First-principles data

With r2SCAN, we obtain for chalcopyrite CuTlTe$_2$ (001) (remark: on the Te side of (001), nearest to Te) a DFT-r2SCAN reaction barrier for H$_2$ dissociation starting from the free molecule and clean surface of 0.79 eV and a r2SCAN TS energy for H$_2$ dissociation relative to the gas-phase molecule and clean surface of 0.79 eV.